DFT results

According to HSE06 with spin–orbit coupling, tetragonal Ga₂SiTe (I4̄2d, No. 122) has an undoped conductivity σ divided by scattering time τ at 900 K of 0.0034 ×10¹⁸ per Ω m s.
At the r²SCAN+rVV10 level, monoclinic PuCdRbS₃ (P2₁/m, No. 11) shows an electron m* (∥ b) of 3.8 m_e and a m_n* at 17° to the bc-plane normal of 35 m_e.
According to r²SCAN+rVV10, monoclinic InMgRbAs₂ (C2/m, No. 12) has an energy above the convex hull of 12 meV/atom, an atomization energy per atom of 2.92 eV atom⁻¹ and a crystal density of 4.08 g cm⁻³.
According to r2SCAN, orthorhombic ScY₂SbO₇ (Imma, No. 74) has an average QTAIM charge of Y of 2.28 e, an average QTAIM charge of Sc of 2.13 e, an average QTAIM charge of Sb of 3.09 e and an average QTAIM charge of O of -1.40 e.
According to r²SCAN+rVV10, rhombohedral Al₂Zn₃Te₆ (R3, No. 146) has an energy above the convex hull of 19 meV/atom, an atomization energy per atom of 3.03 eV atom⁻¹, a crystal density of 5.15 g cm⁻³ and a ΔE_f with SOC of -0.517 eV atom⁻¹.
According to r²SCAN+rVV10 with HSE06 band edges, a vanadium dopant on an Ag site in tetragonal AgBaTeF (P4/nmm, No. 129) has a 300 K emission peak width (FWHM) for capture of a VBM hole by the 0 charge state of 0.30 eV.
According to r2SCAN, tetragonal AlScY₂ (P4mm, No. 99) has a N(E_F) of 0.72 per eV per atom.
According to r2SCAN, monoclinic Zn₆AuMg₂ (C2/m, No. 12) has a formation energy of -0.17 eV atom⁻¹.
According to r²SCAN+rVV10, NaSrYCl6 (P-31c) has a magnitude of the Cl quadrupole coupling constant of 8.53 MHz and a Cl NQR frequency ν_NQR (highest line) of 4.59 MHz.
At the r2SCAN level, orthorhombic Ag₃Y₃La₂ (Immm, No. 71) (remark: metallic, and in good metals electrons carry most of the heat) shows a B/G ratio of 2.99, a longitudinal wave velocity of 3.36 km s⁻¹, a shear wave velocity of 1.62 km s⁻¹, a Debye sound velocity v_D of 1.82 km s⁻¹, a Debye temperature of 180 K and a κ_L,min of 0.41 W/(m·K).
According to r²SCAN+rVV10, monoclinic MgAgLaTe₃ (P2₁/m, No. 11) (temperature: 300 K) has a median mean free path (MFP) of heat-conducting phonons of 13 nm, a median velocity of the phonons responsible for heat conduction of 1.5 km s⁻¹ and a thermal-conductivity-weighted median phonon lifetime of 8.2 ps.
At the r²SCAN+rVV10 level, triclinic C₁₈H₂₂CuN₄O₆ (P1̄, No. 2) shows an electron effective mass m_e* at 17° from the (001) normal of 45 m_e.
According to HSE12+SOC, 9R perovskite BaSiO₃ (+2.4% biaxial strain in (112̄0), no Poisson relaxation) has a calculated direct band gap of 5.598 eV.
According to r²SCAN+rVV10, an iron palladium (101)/tantalum pentoxide (100) junction (remark: this method failed a lab check: work of separation) has an ideal work of separation of 1.30 J/m^2.
According to HISS, rhombohedral MnSrF₆(112̄0) surface (R3̄m, No. 166) (10.7 Å thick film) has an E_vac − E_CBM of 5.80 eV.
According to r²SCAN+rVV10, tetragonal Bi₄Zr (I4̄2m, No. 121) has a partial DOS of Zr 4d states at E_F per eV and Zr atom of 0.74, a partial DOS of Bi 6s states at E_F per eV and Bi atom of 0.016 and a partial DOS of Bi 6p states at E_F per eV and Bi atom of 0.44.